First-principles data

Q: What does PBEsol give for ZnCoO<sub>2</sub> in No. 8?
A: The total magnetization is 0.00 μB per formula unit.

Task: estimate the r²SCAN result for GaRb<sub>3</sub>O<sub>3</sub> in No. 12.
Answer: total magnetization 0.00 μB per formula unit

Q: What does r²SCAN+rVV10 give for SbAs7S6 in Pm?
A: The total magnetization is 0.00 μB per formula unit.

Task: estimate the r²SCAN result for CdInSbTe in Pmn21.
Answer: total magnetization 0.00 μB per formula unit

Task: estimate the rSCAN result for CoFeB<sub>2</sub> in No. 38 (remark: other calculations of this phase find no net moment).
Answer: total magnetization 1.04 μB per formula unit

Task: estimate the vdW-DF-cx result for SiAs<sub>4</sub>Te<sub>7</sub> in No. 164.
Answer: total magnetization 0.00 μB per formula unit

Task: estimate the r²SCAN result for MnEuSbF in No. 129.
Answer: total magnetization 0.00 μB per formula unit

Q: What does HSE06 give for In<sub>4</sub>Fe in No. 229 (remark: another spin order may be lower)?
A: The total magnetization is 2.91 μB per formula unit.

Q: What does r²SCAN give for GaNb<sub>8</sub>Ti in No. 160?
A: The total magnetization is 0.00 μB per formula unit.

Task: estimate the HSE06 result for GeCu<sub>2</sub>O<sub>4</sub> in No. 15.
Answer: total magnetization 0.00 μB per formula unit

Task: estimate the vdW-DF-cx result for MoWIr2Co4 in Amm2 (remark: another spin order may be lower).
Answer: total magnetization 0.99 μB per formula unit

Q: What does PBEsol give for CsRh4Ge2As in P4/nmm?
A: The total magnetization is 0.00 μB per formula unit.

Task: estimate the r²SCAN+rVV10 result for TaNaSeF<sub>4</sub> in No. 9.
Answer: total magnetization 0.00 μB per formula unit

Task: estimate the HSE06 result for CuBi<sub>2</sub>LaO<sub>4</sub>Br<sub>2</sub> in No. 21.
Answer: total magnetization 0.00 μB per formula unit

Q: What does r²SCAN give for Al<sub>2</sub>Zn<sub>2</sub>S<sub>5</sub> in No. 4?
A: The total magnetization is 0.00 μB per formula unit.

Q: What does r²SCAN give for PdNi<sub>3</sub> in No. 25?
A: The total magnetization is 2.59 μB per formula unit.

Q: What does r²SCAN+U give for WBa<sub>3</sub>O<sub>6</sub> in No. 14?
A: The total magnetization is 0.00 μB per formula unit.

Q: What does LDA (VWN) give for NiAg in No. 123?
A: The total magnetization is 0.25 μB per formula unit.

Q: What does PBE+U give for MoCeO<sub>4</sub>Cl in No. 7?
A: The total magnetization is 1.00 μB per formula unit.

Task: estimate the r²SCAN result for Fe<sub>3</sub>C in No. 167.
Answer: total magnetization 6.95 μB per formula unit

Q: What does r²SCAN+rVV10 give for InOHF<sub>2</sub> in No. 9?
A: The total magnetization is 0.00 μB per formula unit.

Task: estimate the rev-vdW-DF2 result for ice VIII (H<sub>2</sub>O) in No. 141.
Answer: total magnetization 0.00 μB per formula unit

Q: What does r²SCAN give for CoV in No. 221?
A: The total magnetization is 2.0 μB per formula unit.

Task: estimate the r²SCAN result for orthorhombic antiperovskite Ca<sub>3</sub>GeO in No. 62.
Answer: total magnetization 0.00 μB per formula unit